Calculated properties

With DFT (r2SCAN), we obtain for MgNiIr₂B (P4/mmm) an imaginary part of the interband dielectric function at 3 eV of 16 and an imaginary part of the interband dielectric function at 5 eV of 7.6.
With hybrid DFT (HSE06), we obtain for a neutral Au_Nb center in NbAuAl (P6̄m2) (36-atom supercell, elemental reference states) (remark: doubtful: it includes the strain energy of another functional's geometry) a formation energy of 0.1 eV.
Calculations on Sc₂ZnIn (P4/mmm) with r2SCAN+SOC yield a density of states within about 0.2 eV of the Fermi energy of 0.671 states/eV per atom and a mean magnitude of the group velocity on the Fermi surface of 3.140 10⁵ m/s.
Calculations on a freestanding sheet of PbMn₂I₆ (C2/m) (1-layer slab) with HSE06+D3 yield a cleavage energy of 0.1 J m-2.
With DFT (r2SCAN), we obtain for Y₂Ni₂SiC (Immm) an yttrium 4d occupation number per atom of 2.0, an occupied Y 4d band center relative to the Fermi level of -2.65 eV, a nickel 3d occupation number per atom of 8.8, an occupied Ni 3d band center relative to the Fermi level of -2.68 eV, a silicon 3p occupation number per atom of 3.2 and an occupied Si 3p band center relative to the Fermi level of -3.37 eV.
Calculations on Pt2SnSe6 (C2/m) with hybrid DFT (HSE06) yield an ε∞ of 11.7, a refr. index of 3.42, a birefringence magnitude of 0.960, a reflectivity below the band gap of 0.300 and an electronic contribution to the polarizability of 39.4 Å³ per formula unit.
Calculations on glassy Hf₁₂.₉Sc₉.₃Zr₈.₂Al₅.₄O₆₄.₂ with r2SCAN+rVV10 (remark: a learned potential made the glass) yield an average Al Born effective charge Z* of 3.00 e, an average Hf Born effective charge Z* of 4.94 e, an average O Born effective charge Z* of -2.45 e, an average Sc Born effective charge Z* of 3.81 e and an average Zr Born effective charge Z* of 5.04 e.
With DFT (r2SCAN), we obtain for RbTlTiO3 (Cmcm) a formation energy of -2.3 eV/atom.
With DFT (r2SCAN), we obtain for Zr2TiNi4Sb4 (I-42m) a square root of the per-axis mean-square displacement (MSD) of Zr at 298 K of 0.062 Å, a square root of the per-axis mean-square displacement (MSD) of Ti at 298 K of 0.070 Å, a square root of the per-axis mean-square displacement (MSD) of Ni at 298 K of 0.071 Å and a square root of the per-axis mean-square displacement (MSD) of Sb at 298 K of 0.069 Å.
Calculations on Ni₂RhIr (I4̄m2) with DFT (r2SCAN) yield a ρλ along the worst axis of 12.5 ×10⁻¹⁶ Ω m².
Calculations on niobium oxyphosphate (Pna2₁) (evaluated at temperature T = 300 K) with DFT (r2SCAN) yield a third- to second-order force ratio F3/F2 in percent at classical thermal displacements of 13 and a coherences' conductivity κC as a percentage of total lattice thermal conductivity of 53.
With DFT (r2SCAN), we obtain for YbCmS3 (Cmcm) an average Bader volume per Yb atom of 14.2 Å³, a mean Bader volume per curium atom of 19.3 Å³ and an average Bader volume per S atom of 27.0 Å³.